Computed values

HfTeS [P3m1] by r2SCAN+rVV10 => nearest neighbours (Hf–S) 2.54 Å, nearest neighbours (Hf–Te) 2.88 Å
C12H11N5O2S [Pc] by r2SCAN+rVV10 => nearest neighbours (H–N) 1.02 Å, nearest neighbours (C–H) 1.08 Å, nearest neighbours (O–N) 1.23 Å, nearest neighbours (C–N) 1.34 Å, nearest neighbours (C–S) 1.68 Å
CoRh2InB [P4/mmm] by r2SCAN => nearest neighbours (Co–B) 1.97 Å, nearest neighbours (Rh–B) 2.05 Å, nearest neighbours (Rh–In) 2.85 Å
Ta4FeNi [P4/mcc] by r2SCAN => nearest neighbours (Fe–Fe) 2.45 Å, nearest neighbours (Ni–Ni) 2.45 Å, nearest neighbours (Ta–Fe) 2.62 Å
MgTi5N6 [C2/m] by r2SCAN => nearest neighbours (Ti–N) 2.10 Å, nearest neighbours (Mg–N) 2.12 Å
Ca3Au6Zn5 [Pmmn] by r2SCAN => nearest neighbours (Au–Zn) 2.56 Å, nearest neighbours (Zn–Zn) 2.63 Å, nearest neighbours (Ca–Au) 3.08 Å
BaRhV2O8 [P-3] by r2SCAN => nearest neighbours (V–O) 1.65 Å, nearest neighbours (Rh–O) 1.96 Å, nearest neighbours (Ba–O) 2.91 Å
CsCaTbCl6 [P312] by r2SCAN+rVV10 => nearest neighbours (Tb–Cl) 2.65 Å, nearest neighbours (Ca–Cl) 2.73 Å, nearest neighbours (Cs–Cl) 3.44 Å
CaRh4Sb2 [P42/mnm] by r2SCAN => nearest neighbours (Rh–Sb) 2.61 Å, nearest neighbours (Ca–Sb) 3.08 Å
LiLaIn2Cl6 [C2/m] by r2SCAN+rVV10 => nearest neighbours (Li–Cl) 2.52 Å, nearest neighbours (La–Cl) 2.75 Å, nearest neighbours (In–Cl) 3.10 Å
CaInI2Br [P21/m] by r2SCAN+rVV10 => nearest neighbours (Ca–Br) 2.82 Å, nearest neighbours (Ca–I) 3.10 Å, nearest neighbours (In–Br) 3.14 Å
MgPd3 [Pmmn] by r2SCAN => nearest neighbours (Mg–Pd) 2.75 Å, nearest neighbours (Pd–Pd) 2.76 Å
Ca2Pd6Sb3 [P-62m] by r2SCAN => nearest neighbours (Pd–Sb) 2.59 Å, nearest neighbours (Ca–Pd) 3.16 Å
C3H4N6O4 [Pna21] by r2SCAN+rVV10 => nearest neighbours (H–N) 1.01 Å, nearest neighbours (O–N) 1.23 Å, nearest neighbours (C–N) 1.30 Å
ZrRuIrIn [F-43m] by r2SCAN => nearest neighbours (Ru–In) 2.80 Å, nearest neighbours (Zr–Ir) 2.80 Å, nearest neighbours (Zr–Ru) 2.80 Å
TlAgOsCl6 [C2] by r2SCAN+rVV10 => nearest neighbours (Os–Cl) 2.33 Å, nearest neighbours (Ag–Cl) 2.62 Å, nearest neighbours (Tl–Cl) 3.07 Å
Na7Ba14CaN6 [R-3c] by r2SCAN+rVV10 => nearest neighbours (Ba–N) 2.46 Å, nearest neighbours (Ca–N) 2.54 Å, nearest neighbours (Na–Na) 3.48 Å
PtBi5 [Cm] by r2SCAN+rVV10 => nearest neighbours (Pt–Bi) 2.77 Å, nearest neighbours (Bi–Bi) 3.06 Å
Gd3Sc5O12 [Ia-3d] by r2SCAN => nearest neighbours (Sc–O) 1.96 Å, nearest neighbours (Gd–O) 2.43 Å
ScPd6Zn5 [Cmmm] by r2SCAN => nearest neighbours (Pd–Zn) 2.63 Å, nearest neighbours (Sc–Pd) 2.71 Å
K4PbNp3O12 [Im-3m] by r2SCAN+U => nearest neighbours (Np–O) 1.91 Å, nearest neighbours (Pb–O) 2.42 Å, nearest neighbours (K–O) 3.06 Å
TiTaSe [P4/nmm] by r2SCAN+rVV10 => nearest neighbours (Ti–Se) 2.59 Å, nearest neighbours (Ta–Se) 2.74 Å
Rb3Cu2HgF9 [C2] by r2SCAN+U => nearest neighbours (Cu–F) 1.89 Å, nearest neighbours (Hg–F) 2.23 Å, nearest neighbours (Rb–F) 2.84 Å
HfTiO4 [P-1] by r2SCAN => nearest neighbours (Ti–O) 1.82 Å, nearest neighbours (Hf–O) 2.05 Å